{"compound": "cubic Y4O", "space_group": "No. 221", "method": "GGA-PBEsol", "formation energy [eV per atom]": -1.1}
{"compound": "tetragonal SnAl2ZnP4", "space_group": "No. 82", "system": "temperature: 300", "method": "Boltzmann equation in r2SCAN", "mean lattice thermal conductivity in r2SCAN at 300 K [W/(m K)]": 29.8, "lattice thermal conductivity in its worst direction at 300 K by the Boltzmann equation in r2SCAN [W/(m K)]": 29.44, "ratio of the best direction's lattice thermal conductivity to the worst's at 300 K by the Boltzmann equation in r2SCAN": 1.02, "mean width of the phonons, as a share of their frequency, at 300 K by the Boltzmann equation in r2SCAN [%]": 0.60, "share of the lattice thermal conductivity that is tunnelling between modes at 300 K by the Boltzmann equation in r2SCAN [%]": 0.25}
{"compound": "(0001) h-BN surface", "space_group": "No. 194", "system": "BN-terminated, with BN beneath", "method": "r2SCAN+rVV10", "cleavage energy [meV/Å²]": 25.1, "tensile surface stress averaged over directions [N/m]": 0.0}
{"compound": "(101) tetragonal InAu2Zr3 surface", "space_group": "No. 123", "system": "12.0 Å film", "method": "HSE", "calculated band gap [eV]": 0.0}
{"compound": "Ag2GeSbSe4", "space_group": "Pmn21", "method": "r2SCAN+rVV10", "quadrupole coupling size (Sb) [MHz]": 41.8, "highest NQR line (Sb) [MHz]": 11.2}
{"compound": "rhombohedral Ca2PI", "space_group": "No. 166", "method": "HSE", "calculated band gap [eV]": 2.4}
{"compound": "glassy Zr0.83Hf0.1Al0.07O1.965", "method": "r2SCAN+rVV10", "remark": "a learned potential made the glass", "density [g/cm³]": 5.702, "Young's modulus [GPa]": 132.510, "mean coordination of the cations": 6.323, "mean bond length [Å]": 2.108, "formation energy [eV/atom]": -3.633}
{"compound": "Ta5CN4", "space_group": "P-6m2", "method": "G0W0 from r2SCAN", "lifetime of electrons at 2 eV by G0W0 [fs]": 16.7, "inelastic mean free path of electrons at 2 eV by G0W0 [nm]": 8.5, "inelastic mean free path of electrons at 5 eV by G0W0 [nm]": 1.6, "lifetime of holes at 2 eV by G0W0 [fs]": 4.5, "inelastic mean free path of holes at 2 eV by G0W0 [nm]": 1.2}